{"compound": "Ge6Os7U4", "space_group": "No. 229", "method": "DFT-r2SCAN", "unit cell volume (34 atoms) [Å³]": 581.7}
{"compound": "AgC4InN4", "space_group": "No. 215", "method": "DFT-PBEsol", "unit cell volume (10 atoms) [Å³]": 253.7}